With r2SCAN+rVV10, we obtain for Bi1 N1 Sr4 Te1 [Cmcm] a mean Sr Bader volume of 20.7 Å³, a mean Bi Bader volume of 61.4 Å³, a mean N Bader volume of 20.4 Å³ and a mean Te Bader volume of 55.5 Å³. Calculations on Fe3Rh [Immm] with r2SCAN yield a mean Fe Bader volume of 11.3 Å³ and a mean Rh Bader volume of 16.4 Å³. With r2SCAN, we obtain for IrGaSn [I4/mmm] a mean Ir Bader volume of 22.9 Å³, a mean Ga Bader volume of 16.2 Å³ and a mean Sn Bader volume of 19.1 Å³. Calculations on Cl5 Nb1 S1 Tl2 [I4mm] with r2SCAN+rVV10 yield a mean Tl Bader volume of 29.4 Å³, a mean Nb Bader volume of 11.2 Å³, a mean S Bader volume of 28.3 Å³ and a mean Cl Bader volume of 27.3 Å³. With r2SCAN+U, we obtain for Li3 Ni2 O6 Pt1 [C2/m] a mean Li Bader volume of 3.0 Å³, a mean Ni Bader volume of 8.3 Å³, a mean Pt Bader volume of 11.7 Å³ and a mean O Bader volume of 11.9 Å³. With r2SCAN, we obtain for PrMnSi2 [Cmcm] a mean Pr Bader volume of 20.3 Å³, a mean Mn Bader volume of 14.0 Å³ and a mean Si Bader volume of 20.6 Å³. With r2SCAN, we obtain for Ca13 Pd2 [P-1] a mean Ca Bader volume of 33.2 Å³ and a mean Pd Bader volume of 67.4 Å³. Calculations on Bi2 C1 Y4 [I4/mmm] with r2SCAN+rVV10 yield a mean Y Bader volume of 17.6 Å³, a mean C Bader volume of 18.2 Å³ and a mean Bi Bader volume of 48.0 Å³.